First-principles data

YFeSi₂ in P2₁/m was studied in r2SCAN, where its volume of the conventional unit cell equals 130.2 Å³ and its number of formula units Z equals 2.
ZrNbMn₂Ge₂ in P4mm was studied in r2SCAN, where its cell volume V equals 94.50 Å³, its number of formula units Z equals 1 and its volume per atom equals 15.75 Å³.
Within PBEsol, PbAl₂HfO₆ in I4̄2m is found to have a volume of the conventional unit cell (Z = 2) of 205.2 Å³.
Nb₂VCN₂ in Amm2 was studied in r2SCAN, where its unit-cell volume equals 123.8 Å³, its number of atoms in the cell equals 12 and its volume per atom equals 10.31 Å³.
Sn₂PtSe₆ in R3̄ was studied in LDA (remark: doubtful: it relaxed to a cell whose proportions differ from the given one's by over 8%), where its cell volume V (hexagonal axes) equals 619.3 Å³ and its number of atoms in the cell equals 27.
Within r2SCAN, V₂W₄Al₃C₃ in C2/c is found to have a cell volume V of 612.0 Å³ and a number of formula units Z of 4.
Within PBEsol, zincblende ZnO is found to have a unit cell volume of 94.26 Å³ and a number of atoms in the cell of 8.
Within PBEsol, CaCu₂SiSe₄ in I4̄2m is found to have a volume of the conventional unit cell of 360.8 Å³, a number of atoms in the cell of 16 and a volume per atom of 22.55 Å³.
Sc3Rh2In3 in P-62m was studied in MS2, where its unit cell volume (Z = 1) equals 156.0 Å³.
Within optB86b-vdW, Zr₅Zn in P6̄2m is found to have a unit cell volume (Z = 1) of 128.1 Å³.
Cs2RbBiH6 in Fm-3m was studied in PBE, where its unit cell volume equals 990.1 Å³ and its number of formula units Z equals 4.
Within r2SCAN, Ca2PtO4 in P-62m is found to have a volume of the unit cell of 255.2 Å³ and a number of atoms in the cell of 21.
Within r2SCAN, LiAlH2 in Cmcm is found to have a unit cell volume of 211.7 Å³ and a number of formula units Z of 4.
Within r2SCAN, HfNb2C2 in R-3m is found to have a volume of the conventional unit cell (hexagonal axes) of 201.9 Å³ and a number of atoms in the cell of 15.
Ta3HfW2 in P4/mmm was studied in optB86b-vdW, where its unit cell volume (Z = 1) equals 106.4 Å³ and its volume per atom equals 17.73 Å³.
Within GFN1-xTB (tight binding), AlGa₃N₄ in Imm2 (remark: doubtful: it relaxed to a cell whose proportions differ from the given one's by over 8%) is found to have a cell volume of 211.0 Å³ and a number of atoms in the cell of 16.
Cu₂ZnSnS₄ in P4mm was studied in rev-vdW-DF2, where its cell volume V equals 165.1 Å³ and its number of atoms in the cell equals 8.
CaMnCo4 in Cmmm was studied in r2SCAN, where its unit cell volume (12 atoms) equals 179.3 Å³ and its volume per atom equals 14.94 Å³.
Within r2SCAN, La₁₂BiMg₃Al₅Se₂₇ in P1 is found to have a volume of the conventional unit cell of 1273 Å³, a number of atoms in the cell of 48 and a volume per atom of 26.53 Å³.
Within HSE06+D3, beta-UO₃ in P2₁ (remark: it relaxed far from the starting structure) is found to have a volume of the conventional unit cell (Z = 10) of 566.0 Å³.
akimotoite (MgSiO₃) was studied in PBE0, where its volume of the conventional unit cell (hexagonal axes) equals 262.2 Å³ and its number of atoms in the cell equals 30.
Within HISS, Sc₃Ru₂Tl in P4/mmm is found to have a cell volume V (6 atoms) of 110.0 Å³.
Within r2SCAN+D3(BJ)-ATM, Sr4Cu4BiSb3 in Imm2 is found to have a cell volume (24 atoms) of 624.6 Å³ and a volume per atom of 26.02 Å³.
TiTa3Si2 in Fmm2 was studied in r2SCAN, where its cell volume equals 380.0 Å³ and its number of formula units Z equals 4.